First-principles data

Task: estimate the TM result for Sr4PSbCl2 (space group P2/m).
Answer: conventional cell volume 252.4 Å³ and number of formula units Z 1

Q: What does DFT-r2SCAN give for Pd8Cu3 (space group C2/m)?
A: The conventional cell volume (22 atoms) is 309.9 Å³ and the volume per atom is 14.09 Å³.

Task: estimate the DFT-r2SCAN result for Tl2Sr2CoO7 (space group P-421m).
Answer: conventional cell volume 406.6 Å³, number of atoms in the cell 24 and volume per atom 16.94 Å³

Task: estimate the TM result for AlPt5P (space group P4/mmm).
Answer: conventional cell volume 103.2 Å³ and number of atoms in the cell 7

Task: estimate the r2SCAN+rVV10 result for Ba2W3S8 (space group P321).
Answer: conventional cell volume (13 atoms) 319.3 Å³

Q: What does SOGGA11 give for HfNbMo2C4 (space group Pmm2)?
A: The conventional cell volume is 88.70 Å³, the number of atoms in the cell is 8 and the volume per atom is 11.09 Å³.

Q: What does DFT-PBE give for Nb2CN (space group R-3m)?
A: The conventional cell volume (hexagonal axes, Z = 3) is 133.6 Å³.

Q: What does DFT (LDA) give for ZrVSe2Te2 (space group P3m1)?
A: The conventional cell volume (6 atoms) is 137.6 Å³.

Task: estimate the DFT-r2SCAN result for Ca3MgO12 (space group C2).
Answer: conventional cell volume 363.7 Å³ and number of atoms in the cell 32

Q: What does DFT (LDA) give for rutile RuO2?
A: The conventional cell volume is 60.64 Å³ and the number of atoms in the cell is 6.

Q: What does r2SCAN+rVV10 give for SrNb2Se4 (space group P2_1/m)?
A: The conventional cell volume is 684.3 Å³ and the number of atoms in the cell is 28.

Task: estimate the SevenNet-l3i5 (machine-learned potential) result for TaSiC2 (space group P6_3mc).
Answer: conventional cell volume (8 atoms) 99.60 Å³

Task: estimate the DFT-HSE06 result for Mg8HfZr3Pb4 (space group I4/mmm).
Answer: conventional cell volume (32 atoms) 699.3 Å³ and volume per atom 21.85 Å³

Q: What does DFT (LDA) give for Zn2SnSeS3 (space group Cm)?
A: The conventional cell volume (Z = 2) is 304.9 Å³.

Task: estimate the MACE-MPA-0 (machine-learned potential) result for CuAg2In (space group I4/mmm).
Answer: conventional cell volume 139.9 Å³, number of atoms in the cell 8 and volume per atom 17.49 Å³

Q: What does DFT-r2SCAN give for Fe3Sb2 (space group P-6m2)?
A: The conventional cell volume (5 atoms) is 84.60 Å³.